Computed values

- TaS2 in R-3m, no. 166: r2SCAN+rVV10 width of the hyperbolic region 0.51 eV, mean imaginary dielectric constant ε₂ due to interband transitions at wavelengths of 800 to 2500 nm 4.4
- Pt2Ca3 in P-3m1, no. 164: DFT (r2SCAN) width of the hyperbolic region 0.00 eV, mean imaginary dielectric constant ε₂ due to interband transitions at wavelengths of 800 to 2500 nm 30
- Al3Ir2 in P-3m1, no. 164: DFT (r2SCAN) width of the hyperbolic region 0.00 eV, mean imaginary dielectric constant ε₂ due to interband transitions at wavelengths of 800 to 2500 nm 22
- La3PtCu3 in Imm2: DFT (r2SCAN) width of the hyperbolic region 0.00 eV, mean imaginary dielectric constant ε₂ due to interband transitions at wavelengths of 800 to 2500 nm 44